[r2SCAN] YBi7O12 (P1): formation enthalpy = -1.6 eV atom⁻¹
[vdW-DF2] InNbO4 (P2/c): formation enthalpy = -2.5 eV atom⁻¹
[r2SCAN+D3(BJ)] ZnMoO4 (C2/c): formation enthalpy = -1.9 eV atom⁻¹; vs expt.: ZnMoO4 (P-1): formation enthalpy = -1139.7 kJ/mol
[r2SCAN0] RbTbSe2 (R-3m): formation enthalpy = -2.1 eV atom⁻¹